First-principles data

Task: estimate the r²SCAN+U+rVV10 result for VCsSbI6 [#149].
Answer: volume of the unit cell (Z = 1) 422.4 Å³ and volume per atom 46.93 Å³

Q: What does SevenNet-l3i5 (machine-learned potential) give for Li2Nb2O3S3 [R3]?
A: The volume of the conventional unit cell (hexagonal axes) is 457.2 Å³, the number of formula units Z is 3 and the volume per atom is 15.24 Å³.

Q: What does PBE+U give for V2CaO5 [#59]?
A: The volume of the unit cell is 211.5 Å³ and the number of formula units Z is 2.

Task: estimate the DFT-r2SCAN result for PdFe2Nb [#123].
Answer: unit cell volume (Z = 1) 55.28 Å³

Q: What does r²SCAN+rVV10 give for TiCe2Tl2S6 [#12]?
A: The unit cell volume (22 atoms) is 597.7 Å³ and the volume per atom is 27.17 Å³.

Task: estimate the r²SCAN+U result for ScV2O4 [I41/amd].
Answer: unit cell volume 317.5 Å³ and number of formula units Z 4

Q: What does optB88-vdW give for RuW2Ti3 [#123]?
A: The volume of the conventional unit cell is 92.89 Å³ and the number of formula units Z is 1.

Q: What does SevenNet-l3i5 (machine-learned potential) give for Pt2PdCo5 [#160]?
A: The cell volume V (hexagonal axes, 24 atoms) is 314.8 Å³ and the volume per atom is 13.12 Å³.

Q: What does PBE0 give for BeBaNH [#26]?
A: The cell volume V is 127.4 Å³, the number of atoms in the cell is 8 and the volume per atom is 15.92 Å³.

Q: What does SCAN+rVV10 give for BiCu [#51]?
A: The volume of the unit cell (Z = 4) is 169.0 Å³.

Task: estimate the rev-vdW-DF2 result for MgAs4Se8 [#12].
Answer: unit cell volume 653.0 Å³ and number of atoms in the cell 26

Q: What does OFR2 give for Al3Ag [#194]?
A: The conventional cell volume is 142.1 Å³, the number of formula units Z is 2 and the volume per atom is 17.76 Å³.

Q: What does DFT-PBEsol give for L12 Pt3Fe [#221]?
A: The cell volume is 57.35 Å³ and the number of formula units Z is 1.

Task: estimate the r²SCAN+rVV10 result for Au8MgK6 [#71].
Answer: volume of the unit cell 803.7 Å³, number of formula units Z 2 and volume per atom 26.79 Å³

Q: What does r²SCAN+D3(BJ) give for AuAg2Pd6Mg3 [#12]?
A: The cell volume V is 371.6 Å³ and the number of atoms in the cell is 24.

Task: estimate the DFT (LDA) result for monoclinic benzene (C6H6).
Answer: volume of the conventional unit cell 198.3 Å³ and number of formula units Z 2

Q: What does DFT-PBE give for ordered NaTa0.5Nb0.5O3 [#146]?
A: The unit cell volume (hexagonal axes) is 368.1 Å³ and the number of atoms in the cell is 30.

Q: What does SevenNet-l3i5 (machine-learned potential) give for ScZrHf2Si2Ge2 [#6]?
A: The unit cell volume (8 atoms) is 145.7 Å³.

Task: estimate the vdW-DF3-opt2 result for Sr3In2SnGe [Imm2].
Answer: unit cell volume (Z = 2) 442.8 Å³

Q: What does DFT-r2SCAN give for BeBaF4 [#88]?
A: The conventional cell volume (Z = 4) is 335.5 Å³ and the volume per atom is 13.98 Å³.

Q: What does MACE-MPA-0 (machine-learned potential) give for Ru2ScBa3O9 [#164]?
A: The cell volume (Z = 1) is 206.6 Å³.

Task: estimate the r²SCAN+U result for Ta2W2O11 [C2].
Answer: unit cell volume (Z = 2) 416.4 Å³ and volume per atom 13.88 Å³

Task: estimate the DFT-r2SCAN result for V9Fe3Ga4 [Pm].
Answer: unit cell volume (16 atoms) 207.5 Å³

Task: estimate the DFT-PBEsol result for Co3N [#182].
Answer: conventional cell volume 73.79 Å³, number of formula units Z 2 and volume per atom 9.224 Å³

Q: What does r²SCAN+rVV10 give for Ir2CsSb2 [#139]?
A: The unit-cell volume (10 atoms) is 272.7 Å³ and the volume per atom is 27.27 Å³.

Task: estimate the r²SCAN+rVV10 result for Y2O4 [#12].
Answer: unit-cell volume 153.2 Å³ and number of atoms in the cell 12

Task: estimate the DFT-r2SCAN result for RhMnSm2O6 [#2].
Answer: unit cell volume (20 atoms) 234.2 Å³

Task: estimate the DFT (LDA) result for Al2Sr [#191].
Answer: volume of the unit cell 73.92 Å³ and number of atoms in the cell 3

Q: What does r²SCAN+U+rVV10 give for LiMn5Cl12 [C2/m]?
A: The unit cell volume is 803.9 Å³ and the number of formula units Z is 2.

Q: What does PET-OMat-S (machine-learned potential) give for Al3Pd5 [#65]?
A: The unit cell volume is 234.7 Å³, the number of atoms in the cell is 16 and the volume per atom is 14.67 Å³.

Q: What does DFT-PBEsol give for θ-TaN [#187]?
A: The unit-cell volume is 21.26 Å³ and the number of formula units Z is 1.

Q: What does PET-OMat-S (machine-learned potential) give for Ga5PtSc3 [#189]?
A: The cell volume is 160.8 Å³, the number of formula units Z is 1 and the volume per atom is 17.87 Å³.